At the r2SCAN+rVV10 level, a (010)-oriented monoclinic KTl3V2Sb2O12 surface (Pm) shows an E_surf of 0.89 J m-2.
At the r2SCAN+rVV10 level, the (321) surface of Ag5Bi4Se4S5 (I4/mmm) (remark: perhaps lowered by a distortion) shows an E_surf of 0.52 J m-2.
At the r2SCAN level, a (001)-oriented orthorhombic CaSc2S4 surface (Pnma) (top layer S, then CaS) shows an E_surf of 0.76 J m-2.
According to r2SCAN, the (0001) surface of Ti3Au2C2 (R-3m) has an E_surf of 0.82 J m-2.
At the r2SCAN level, a (221)-oriented monoclinic Zr8N7 surface (C2/m) shows an E_surf of 1.63 J m-2.
According to MS0, a (11-20)-oriented trigonal SrAg2SeTe surface (P3m1) (4.5 Å film) (remark: doubtful: it includes the strain energy of another functional's geometry) has an E_surf of 0.32 J m-2.
At the BLYP level, a (001)-oriented monoclinic Ir8Rh2Co surface (C2/m) (5.8 Å film) (remark: doubtful: it includes the strain energy of another functional's geometry) shows an E_surf of 2.25 J m-2.
According to r2SCAN, a (0001)-oriented trigonal Zr6Ta5C10O2 surface (P-3m1) has an E_surf of 0.11 J m-2.
According to r2SCAN, the (01-12) facet of tuite (Ca3(PO4)2) (top layer O, then Ca, O and P) has an E_surf of 0.96 J m-2.
At the r2SCAN level, a (021)-oriented monoclinic Li5Ni4GaTi2O12 surface (C2) shows an E_surf of 1.28 J m-2.
At the r2SCAN level, a (20-23)-oriented hexagonal Ni2HfSb surface (P63/mmc) (no spin) shows an E_surf of 1.75 J m-2.
At the vdW-DF-cx level, a (001)-oriented orthorhombic Mg3WN3 surface (Cmcm) (4.4 Å film) (remark: doubtful: it includes the strain energy of another functional's geometry) shows an E_surf of 1.30 J m-2.
According to r2SCAN, the (10-1) surface of Ga27As26N (P1) has an E_surf of 0.70 J m-2.
According to r2SCAN+rVV10, a (10-12)-oriented hexagonal Dy surface (P63/mmc) has an E_surf of 1.26 J m-2.
According to r2SCAN, the (111) surface of ScRu2Al (P4/mmm) (ending in ScRu2Al over ScRu2Al) has an E_surf of 2.12 J m-2.
At the r2SCAN level, a (10-12)-oriented trigonal Zr30In5CBi18 surface (P-31m) shows an E_surf of 1.13 J m-2.